{"formula": "alpha-Al2O3", "sg": "R-3c", "case": "Fe on Al's site", "xc": "PBE0", "transition level ε(2+/+) measured from the VBM [eV]": 0.94, "transition level ε(+/0) measured from the VBM [eV]": 1.49, "transition level ε(0/-) measured from the VBM [eV]": 4.63, "transition level ε(-/2-) measured from the VBM [eV]": 7.93}